Calculated properties

## monoclinic Pr2MgCu6 (space group #12)
r²SCAN results
volumetric mass density: 7.42 g/cm3
energy relative to the most stable decomposition products: 74 meV/atom
DOS(E_F): 0.43 per eV per atom

## orthorhombic BPS4 (space group #23)
the Bethe-Salpeter equation (on r²SCAN's bands) results
S_1 exciton binding energy (BSE): 0.691 eV
energy of the lowest singlet exciton relative to the lowest triplet: 236.5 meV